| crystal | space group | system | theory | result |
|---|---|---|---|---|
| CaMn4Al8 | I4/mmm | (101) surface, ending in Al over Al and Mn2Al2 and, on the other side, ending in CaMn2Al2 over Al | r2SCAN | surface energy averaged over both terminations 1.47 J/m^2; isotropic part of the mean tensile surface stress 0.3 N/m |
| (101)-oriented Sr₃YMg₄ surface | No. 123 | Mg-terminated, with Sr and Mg beneath and, on the other side, Sr-terminated, with Mg and Y beneath | r2SCAN | surface energy averaged over both terminations 0.71 J/m^2; isotropic part of the mean tensile surface stress 0.5 N/m |
| (100)-oriented WMo₅Al₂ surface | No. 115 | Mo-terminated, with WMoAl beneath and, on the other side, Mo₂Al-terminated, with Mo beneath | r2SCAN | surface energy averaged over both terminations 3.00 J/m^2; isotropic part of the mean tensile surface stress 2.6 N/m |
| (100)-oriented Ta₃Cr₃C surface | No. 227 | Cr₂C₂-terminated, with 2 Cr beneath and, on the other side, terminated by 2 Cr, with Ta beneath | r2SCAN | surface energy averaged over both terminations 3.73 J/m^2; isotropic part of the mean tensile surface stress 0.5 N/m |
| Pd3Bi | Pmma | (001) surface, ending in half a plane of Pd over Pd2Bi2 and, on the other side, ending in half a plane of Pd over PdBi | r2SCAN | surface energy averaged over both terminations 1.02 J/m^2; isotropic part of the mean tensile surface stress 1.7 N/m |
| (101̄1)-oriented CaMg₂Ag₂Sn₂ surface | No. 166 | terminated by half a layer of Sn, with Mg beneath and, on the other side, terminated by half a layer of Sn, with Ag beneath | r2SCAN | surface energy averaged over both terminations 0.83 J/m^2; isotropic part of the mean tensile surface stress 0.6 N/m |
| (001)-oriented BaSrHf₂O₆ surface | No. 121 | BaSrO₂-terminated, with Hf₂O₄ beneath and, on the other side, Hf₂O₄-terminated, with BaSrO₂ beneath | r2SCAN | surface energy averaged over both terminations 1.25 J/m^2; offset of occupied surface levels above the VB edge 0.82 eV; isotropic part of the mean tensile surface stress 1.4 N/m |
| (100)-oriented Ti₁₅TaO₃₂ surface | No. 115 | Ti₄O₈-terminated, with Ti₄O₈ and Ti₃TaO₈ beneath and, on the other side, Ti₄O₈-terminated, with Ti₃TaO₈ beneath | r2SCAN+U | surface energy averaged over both terminations 0.91 J/m^2; isotropic part of the mean tensile surface stress 2.1 N/m |
| Mg5Ni3O8 | R-3m | (01-12) surface, ending in Mg2Ni2O4 over Mg3NiO4 and, on the other side, ending in Mg3NiO4 over Mg2Ni2O4 | r2SCAN+U | surface energy averaged over both terminations 1.11 J/m^2; offset of occupied surface levels above the VB edge 0.18 eV; E_CBM − E_SS (lowest unoccupied surface state) 0.72 eV; isotropic part of the mean tensile surface stress 3.5 N/m |
| (110)-oriented Ag₂CuGeS₄ surface | No. 82 | S-terminated, with AgGe beneath and, on the other side, S-terminated, with AgCu beneath | r2SCAN | surface energy averaged over both terminations 0.47 J/m^2; isotropic part of the mean tensile surface stress 0.1 N/m |
| (101)-oriented Sc₂Mg₂Ag₂AuZn surface | No. 115 | terminated by half a layer of Ag, with 2 Sc beneath and, on the other side, terminated by half a layer of Ag, with 2 Mg beneath | r2SCAN | surface energy averaged over both terminations 1.27 J/m^2; isotropic part of the mean tensile surface stress 1.1 N/m |
| Bi3O5 | P-1 | (10-1) surface, ending in Bi over O and O and, on the other side, ending in O over Bi | r2SCAN | surface energy averaged over both terminations 0.34 J/m^2; isotropic part of the mean tensile surface stress 0.3 N/m |
| (101̄0)-oriented La₉In₃C₂ surface | No. 164 | terminated by 2 La, with LaInC, 2 La and LaInC beneath and, on the other side, LaIn-terminated, with 2 La beneath | r2SCAN | surface energy averaged over both terminations 0.83 J/m^2; isotropic part of the mean tensile surface stress 0.6 N/m |
| (101)-oriented chalcopyrite cadmium tin arsenide surface | - | terminated by half a layer of As, with Cd, As and Sn beneath | r2SCAN+rVV10 | surface energy averaged over both terminations 0.74 J/m^2; isotropic part of the mean tensile surface stress 1.4 N/m |
| (101)-oriented Zn₂GeSiAs₄ surface | No. 82 | Zn-terminated, with As and Ge beneath and, on the other side, As-terminated, with Zn beneath | r2SCAN | surface energy averaged over both terminations 0.91 J/m^2; isotropic part of the mean tensile surface stress 1.3 N/m |
| (101̄1)-oriented Ce₃TiSb₅ surface | No. 193 | TiSb₂-terminated, with Ce beneath and, on the other side, Ce-terminated, with Sb beneath | r2SCAN+rVV10 | surface energy averaged over both terminations 1.05 J/m^2; isotropic part of the mean tensile surface stress 1.2 N/m |
| (011̄2)-oriented Sc₄RhPt₂Zn surface | No. 166 | RhZn-terminated, with 2 Sc beneath and, on the other side, terminated by 2 Sc, with 2 Pt beneath | r2SCAN | surface energy averaged over both terminations 1.55 J/m^2; isotropic part of the mean tensile surface stress 1.7 N/m |
| (001)-oriented MnCu₃ surface | No. 139 | terminated by 2 Cu, with MnCu beneath and, on the other side, MnCu-terminated, with 2 Cu beneath | r2SCAN | surface energy averaged over both terminations 1.81 J/m^2; isotropic part of the mean tensile surface stress 1.0 N/m |
| (0001)-oriented SrPt₂Al surface | No. 166 | Al-terminated, with Sr beneath and, on the other side, Sr-terminated, with 3 Pt beneath | r2SCAN | surface energy averaged over both terminations 0.97 J/m^2; isotropic part of the mean tensile surface stress 1.8 N/m |
| (110)-oriented CuCd₂InS₄ surface | No. 121 | S-terminated, with 2 Cd beneath and, on the other side, CuInS₂-terminated, with S beneath | r2SCAN | surface energy averaged over both terminations 0.49 J/m^2; isotropic part of the mean tensile surface stress 0.1 N/m |
| ScTa4B6 | Cmmm | (021) surface, ending in Sc over Ta and, on the other side, ending in Ta over Ta | r2SCAN | surface energy averaged over both terminations 4.13 J/m^2; isotropic part of the mean tensile surface stress 2.1 N/m |